B2NSb (#12) by rev-vdW-DF2 => mean distance between the antimony site and the 3 closest atoms 2.396 Å